Simulation summary

crystal; symmetry; functional; result
LaPrF6; No. 150; r2SCAN+rVV10; unit-cell volume (Z = 3) 318.5 Å³
ordered Al0.75Ga0.25P; No. 215; PET-OMat-S (machine-learned potential); "unit-cell volume (8 atoms) 167.1 Å³; volume per atom 20.88 Å³"
Mn4GeSe2; No. 139; r2SCAN meta-GGA; "unit-cell volume (Z = 2) 304.1 Å³; volume per atom 21.72 Å³"
V2In; No. 63; r2SCAN meta-GGA; "unit-cell volume 189.6 Å³; number of atoms in the cell 12"
Sr2BaCa3N2Sb2; Fmmm; DFT-LDA; unit-cell volume (40 atoms) 989.2 Å³
MnCoNi6; No. 123; MACE-MPA-0 (machine-learned potential); "unit-cell volume 89.79 Å³; number of formula units Z 1"
Ni5CdP; No. 123; DFT-LDA; "unit-cell volume 81.67 Å³; number of atoms in the cell 7"
AgCdHgGaTe4; No. 82; DFT-LDA; unit-cell volume (Z = 2) 504.0 Å³
BaCa4TeSe4; No. 12; PET-OMAD-S (machine-learned potential); "unit-cell volume 567.0 Å³; number of formula units Z 2; volume per atom 28.35 Å³"
Pt3TaTeSe7; No. 6; rVV10; "unit-cell volume (Z = 1) 281.5 Å³; volume per atom 23.46 Å³"
Tb2MnCo3Si4; No. 21; PET-OMat-S (machine-learned potential); "unit-cell volume 298.8 Å³; number of atoms in the cell 20"
Li4AlH3O2; R-3m; r2SCAN+D4; unit-cell volume (hexagonal axes, 30 atoms) 240.0 Å³